DFT results

## Y2Fe3Si5 (P4/mnc, no. 128)
r2SCAN meta-GGA results
volume of the unit cell (40 atoms): 584.4 Å³

## RhNiZn2 (I4/mmm, no. 139)
MACE-MPA-0 (machine-learned potential) results
unit cell volume: 104.5 Å³
number of formula units Z: 2
volume per atom: 13.06 Å³

## LaYIn2 (Pmmm, no. 47)
r2SCAN meta-GGA results
unit-cell volume (Z = 1): 114.3 Å³
volume per atom: 28.57 Å³

## KRaCl3 (Cmcm, no. 63)
r2SCAN+rVV10 results
conventional cell volume (Z = 4): 656.8 Å³

## VMoNiIr (Pmmm)
r2SCAN meta-GGA results
cell volume V (4 atoms): 52.92 Å³
volume per atom: 13.23 Å³

## barium metatantalate (Pbam, no. 55)
GGA-PBEsol results
volume of the conventional unit cell: 248.4 Å³
number of formula units Z: 2

## Au5Zn4Sn (P4/mmm, no. 123)
PET-OMat-S (machine-learned potential) results
unit cell volume: 174.7 Å³
number of formula units Z: 1
volume per atom: 17.47 Å³

## cubic magnesium germanide
LAK results
unit cell volume (Z = 4): 260.6 Å³

## Hg3PSb (Pmm2, no. 25)
GGA-PBE results
unit cell volume: 141.9 Å³
number of atoms in the cell: 5
volume per atom: 28.38 Å³

## CrPd4PtP (P4/mmm, no. 123)
r2SCAN meta-GGA results
volume of the conventional unit cell: 104.3 Å³
number of formula units Z: 1

## In4BNP4 (Cm, no. 8)
GGA-PBEsol results
conventional cell volume (Z = 2): 399.4 Å³

## CuIr (P4/mmm, no. 123)
PW91 results
volume of the conventional unit cell: 26.84 Å³
number of formula units Z: 1
volume per atom: 13.42 Å³

## silicon diselenide (P6322, no. 182)
SevenNet-l3i5 (machine-learned potential) results
cell volume (12 atoms): 422.8 Å³

## SnGe3S8 (P-4)
PET-MAD-S 1.6 (machine-learned potential) results
unit-cell volume: 303.7 Å³
number of atoms in the cell: 12
volume per atom: 25.31 Å³

## NaZnAs (P-6m2, no. 187)
r2SCAN+rVV10 results
volume of the conventional unit cell: 66.48 Å³
number of atoms in the cell: 3

## Ag2ClI (Amm2, no. 38)
DFT-LDA results
remark: doubtful: it relaxed to a cell whose proportions differ from the given one's by over 8%
volume of the unit cell: 172.9 Å³
number of formula units Z: 2

## Ni5Pt2O10 (C2/m, no. 12)
r2SCAN+U results
cell volume: 369.2 Å³
number of atoms in the cell: 34

## FeGe16Si6O44(PO4) (C2, no. 5)
HSEsol results
unit-cell volume (Z = 2): 1912 Å³

## cubic cesium silver bismuth bromide
GGA-PBEsol results
unit cell volume: 1400 Å³
number of atoms in the cell: 40
volume per atom: 35.01 Å³

## ZrRu8 (I4/mmm, no. 139)
PET-OMat-S (machine-learned potential) results
volume of the unit cell: 264.3 Å³
number of formula units Z: 2

## cubic indium germanate
r2SCAN meta-GGA results
cell volume (88 atoms): 925.8 Å³
volume per atom: 10.52 Å³

## TaCo3 (R-3m, no. 166)
r2SCAN meta-GGA results
unit-cell volume (hexagonal axes, Z = 9): 420.2 Å³

## RbSnH2 (C2)
r2SCAN meta-GGA results
volume of the unit cell: 469.5 Å³
number of formula units Z: 4
volume per atom: 29.34 Å³

## HfZr2GeO8 (Amm2, no. 38)
r2SCAN meta-GGA results
unit cell volume (24 atoms): 263.3 Å³
volume per atom: 10.97 Å³

## Li2MgCdSb2 (P-4m2, no. 115)
PBEsol+D3(BJ) results
unit-cell volume: 137.2 Å³
number of formula units Z: 1

## Ba4MnCrO4(CO3)2 (C2, no. 5)
r2SCAN+U+rVV10 results
unit cell volume: 521.3 Å³
number of formula units Z: 2
volume per atom: 14.48 Å³

## HfTaC2 (P4/mmm, no. 123)
r2SCAN meta-GGA results
unit cell volume (Z = 1): 46.88 Å³

## ordered In0.25Al0.75N (R3m, no. 160)
GGA-PBEsol results
cell volume (hexagonal axes, 24 atoms): 279.8 Å³

## Hf2MoPd (P4/mmm, no. 123)
vdW-DF3-opt1 results
conventional cell volume (Z = 1): 70.55 Å³

## Nb2Mn3Ni (R-3m)
r2SCAN meta-GGA results
unit cell volume (hexagonal axes, Z = 3): 255.8 Å³

## SnSb (P4/mmm)
WC results
cell volume V (2 atoms): 57.69 Å³

## Al2PAs (R3m, no. 160)
GFN1-xTB (tight binding) results
unit cell volume (hexagonal axes): 257.3 Å³
number of formula units Z: 3